When Mg2RhH2 in I4/mmm is calculated with DFT (r2SCAN), the unit cell volume is 110.5 Å³ and the number of formula units Z is 2.
When InGa5Te3Se3 in Cm is calculated with r²SCAN+D3(BJ), the unit cell volume (Z = 2) is 686.6 Å³ and the volume per atom is 28.61 Å³.
When monoclinic Pb$_{5}$ZnS$_{2}$Te$_{4}$ in Cm is calculated with DFT (r2SCAN), the volume of the unit cell is 807.8 Å³ and the number of formula units Z is 2.
We ran vdW-DF-cx on orthorhombic FePt$_{2}$Pd in Pmmm and found that its unit cell volume is 57.24 Å³ and its number of atoms in the cell is 4.
We ran DFT (r2SCAN) on orthorhombic K$_{2}$Ag$_{2}$TiSe$_{4}$ in C222 and found that its conventional cell volume (18 atoms) is 503.7 Å³.
We ran DFT-PBEsol on trigonal CoAg$_{2}$CuIn$_{2}$ in P3m1 and found that its volume of the unit cell is 96.30 Å³ and its number of formula units Z is 1.
We ran hybrid DFT (HSE06) on orthorhombic LaZr$_{2}$CoIr in Cmcm and found that its cell volume is 425.0 Å³ and its number of atoms in the cell is 20.
We ran PBE+D3 on Al2AsSb in P3m1 and found that its unit cell volume is 105.0 Å³, its number of atoms in the cell is 4 and its volume per atom is 26.25 Å³.
When tetragonal CsRbH$_{2}$Cl$_{4}$ in I422 is calculated with r²SCAN0+SOC, the unit-cell volume (16 atoms) is 452.3 Å³.
We ran DFT-PBEsol on cubic Ni$_{4}$Mg$_{3}$In$_{5}$ in P-43m and found that its conventional cell volume is 226.1 Å³ and its number of atoms in the cell is 12.
When monoclinic TaSbO in P2$_{1}$/c is calculated with MACE-MPA-0 (machine-learned potential), the cell volume V (Z = 4) is 217.9 Å³ and the volume per atom is 18.16 Å³.
We ran MACE-MPA-0 (machine-learned potential) on trigonal CdMgTe$_{2}$ in P3m1 and found that its unit-cell volume is 143.2 Å³ and its number of atoms in the cell is 4.
We ran DFT-PBEsol on hexagonal TaC (tantalum monocarbide) in P6$_{3}$/mmc and found that its conventional cell volume (4 atoms) is 51.51 Å³.
When rhombohedral Sr$_{3}$CaAl$_{6}$O$_{13}$ in R3m is calculated with DFT-PBEsol, the cell volume V (hexagonal axes, 69 atoms) is 1090 Å³.
We ran DFT (r2SCAN) on monoclinic Sn$_{2}$Si$_{3}$GeP$_{8}$ in Pm and found that its volume of the conventional unit cell is 317.1 Å³, its number of formula units Z is 1 and its volume per atom is 22.65 Å³.
We ran DFT-PBE on TiMnO4 in Cmmm and found that its unit cell volume is 121.0 Å³ and its number of atoms in the cell is 12.
When tetragonal PtAgCu$_{2}$ in I-4m2 is calculated with DFT (r2SCAN), the volume of the conventional unit cell (Z = 2) is 111.7 Å³.
We ran PET-OMAD-S (machine-learned potential) on rhombohedral Na$_{4}$Rh$_{2}$HgSi in R3m and found that its cell volume (hexagonal axes) is 426.7 Å³ and its number of atoms in the cell is 24.
When tetragonal Nb$_{3}$Ru$_{4}$Ti in I4/mmm is calculated with HISS, the volume of the unit cell is 242.4 Å³ and the number of formula units Z is 2.
We ran DFT-PBEsol on monoclinic CuAl$_{2}$ (copper dialuminide) in P2$_{1}$/m and found that its cell volume V is 85.28 Å³ and its number of formula units Z is 2.
When trigonal BaCd(SO$_{4}$)$_{2}$ in P321 is calculated with hybrid DFT (HSE06), the conventional cell volume is 182.6 Å³ and the number of atoms in the cell is 12.
When rhombohedral LaPtNiGa in R3m is calculated with DFT (LDA), the volume of the conventional unit cell (hexagonal axes, 12 atoms) is 224.2 Å³ and the volume per atom is 18.69 Å³.
We ran r²SCAN+rVV10 on PbSn3Ge2Te6 in P3m1 and found that its unit-cell volume is 367.2 Å³ and its number of atoms in the cell is 12.
When BaCaP6 in Cm is calculated with r²SCAN+rVV10, the cell volume (16 atoms) is 357.1 Å³ and the volume per atom is 22.32 Å³.
When monoclinic gallia is calculated with DFT-PBE, the cell volume is 220.1 Å³, the number of formula units Z is 4 and the volume per atom is 11.00 Å³.
We ran r²SCAN+rVV10 on AuPH2 in R32 and found that its cell volume (hexagonal axes) is 690.5 Å³ and its number of atoms in the cell is 36.
We ran r²SCAN+D4 on tetragonal YOBr (yttrium oxybromide) in I4/mmm and found that its unit cell volume (12 atoms) is 278.9 Å³.
When trigonal V$_{2}$CH in P-3m1 is calculated with DFT (r2SCAN), the cell volume is 33.24 Å³, the number of formula units Z is 1 and the volume per atom is 8.310 Å³.
When rhombohedral Ge$_{3}$Si$_{3}$C$_{4}$ in R3m is calculated with r²SCAN+rVV10, the unit cell volume (hexagonal axes, 30 atoms) is 393.8 Å³.
We ran hybrid DFT (HSE06) on rhombohedral Ca$_{3}$SeO$_{6}$ in R-3 and found that its unit-cell volume (hexagonal axes) is 366.1 Å³ and its number of formula units Z is 3.
We ran EAM (force field) on face-centered cubic aluminum and found that its unit cell volume is 65.55 Å³, its number of atoms in the cell is 4 and its volume per atom is 16.39 Å³.
When rhombohedral PbCdS$_{2}$ in R-3m is calculated with DFT (r2SCAN), the volume of the unit cell (hexagonal axes) is 279.6 Å³ and the number of atoms in the cell is 12.